(100)-oriented NdSF surface (P4/nmm), top layer a half layer of NdSF, then NdSF, from the bulk band edges by hybrid DFT (HSE06) (remark: 4f levels left out) => surface electron affinity (EA) 3.9 eV
(001)-oriented Ruddlesden–Popper Ba₃Zr₂O₇ surface, top layer O, then Ba, from the bulk band edges by DFT (r2SCAN) => surface electron affinity (EA) 0.3 eV
Zr3WN6 (Cmc21), (110) surface, ending in N over ZrN, from the bulk band edges by DFT (r2SCAN) => surface electron affinity (EA) 3.5 eV
(001)-oriented CaP₄ surface (P2₁/c), top layer Ca, then P, from the bulk band edges by DFT (r2SCAN) => surface electron affinity (EA) 3.2 eV
CsLa2CuSe4 (Cmcm), (001) surface, ending in half a plane of CsCuSe over Se, from the bulk band edges by r²SCAN+rVV10 => surface electron affinity (EA) 3.3 eV
(010)-oriented SnSi₂Ge₃ surface (Cmc2₁), 10.5 Å thick hydrogen-passivated film by WC => surface electron affinity (EA) 3.8 eV
Ba2Si3O8 (P21), (100) surface, ending in O over Ba, from the bulk band edges by hybrid DFT (HSE06) => surface electron affinity (EA) 0.9 eV
(10-2)-oriented Cu(O₂)F₃ surface (P2/m), top layer a half layer of Cu, then OF, from the bulk band edges by hybrid DFT (HSE06) => surface electron affinity (EA) 8.1 eV
(011)-oriented La₇GdO₁₂ surface (I2₁2₁2₁), top layer LaO₂, then O, 2 La, O, LaO₂ and La₄O₆, from the bulk band edges by hybrid DFT (HSE06) => surface electron affinity (EA) 0.1 eV
(0001)-oriented BiSbTe₃ surface (R3m), top layer Te, then Sb, from the bulk band edges by hybrid DFT (HSE06) => surface electron affinity (EA) 4.3 eV
(101)-oriented Ge₃Si surface (P-4m2), top layer GeSi, then 2 Ge, from the bulk band edges by DFT (r2SCAN) => surface electron affinity (EA) 4.4 eV
HoBi2O4Br (P4/mmm), (102) surface, ending in O over O and Bi, from the bulk band edges by DFT (r2SCAN) (remark: 4f levels left out) => surface electron affinity (EA) 4.1 eV